DFT results

ordered Mg$_{0.25}$Hg$_{0.25}$Zn$_{0.25}$Cd$_{0.25}$Te (Cm) was studied in HSE06, where its ρ$_{calc}$ equals 5.686 g/cc, its average nearest-neighbor distance equals 2.748 Å, its lattice parameter a equals 16.85 Å, its b-axis length equals 4.541 Å, its unit-cell edge length c equals 7.884 Å and its cell angle beta (conventional cell) equals 117.9 degrees. ordered Cs$_{0.5}$Rb$_{0.5}$FeBr$_4$ (P-1) was studied in r²SCAN+U+rVV10 shifted to the HSE06 gap, where its E$_{onset}$ (direct absorption, α = 1/μm) equals 3.11 eV, its calculated excess of the optical onset over the energy gap equals 0.03 eV, its E$_{onset}$ (direct absorption, α = 10/μm) equals 3.21 eV, its direct absorption coefficient at 589 nm equals 0.00 per μm and its ideal PCE at 0.5 μm absorber thickness (direct transitions only) equals 3.4 %.